First-principles data

Task: estimate the r²SCAN+rVV10 result for P41212 Ti5Si4(001) on Fm-3m NaI(100).
Answer: shortest nearest-neighbor distance across the interface 2.77 Å and interfacial dipole shift 0.463 eV

Task: estimate the DFT-r2SCAN result for the Mn-Pd-Zn compound MnPd5Zn6 in Immm, No. 71.
Answer: computed band gap 0.00 eV

Q: What does r²SCAN + SOC give for electrons in TaVO5 in P21/c?
A: The thermopower at 300 K for a doping level of 1e+18 cm⁻³ is -468 uV/K, the thermopower at 300 K for a doping level of 1e+19 cm⁻³ is -274 uV/K, the thermopower at 300 K for a doping level of 1e+20 cm⁻³ is -117 uV/K and the thermopower at 300 K for a doping level of 1e+21 cm⁻³ is -6 uV/K.

Task: estimate the r²SCAN+U result for the (11-20) surface of chromium trifluoride (CrF3) in R-3c, No. 167 (terminated by 2 F over F).
Answer: surface energy γ 1.16 J m-2

Q: What does r²SCAN with HSE06 band edges give for a magnesium-on-barium antisite defect in double perovskite Ba2MgMoO6 (under the most favorable growth conditions for the defect) (remark: further charges may be stable)?
A: The formation energy in the 0 charge state with the Fermi level at the valence band maximum is 2.41 eV and the formation energy in the -1 charge state with the Fermi level at the valence band maximum is 6.09 eV.

Task: estimate the AFQMC on cohesion (with the RPA's size correction) result for Mg2PN3 in Cmc21.
Answer: auxiliary-field QMC cohesive energy E_coh 4.654 eV/atom and ratio of the correlation contribution to the total cohesive energy 43 %

Q: What does DFT-r2SCAN give for K2ZnSi2O6 in C2221, No. 20?
A: The crystallographic density Dx is 3.13 g/cm³, the ΔE vs. competing phases is -17 meV atom⁻¹ and the cohesion energy is 5.24 eV/atom.

Q: What does r²SCAN+rVV10 give for SrPdAgSb2 in I-4m2?
A: The modulus of the antimony nuclear quadrupole coupling e²Qq/h is 296 MHz and the frequency of the uppermost Sb NQR line is 88.9 MHz.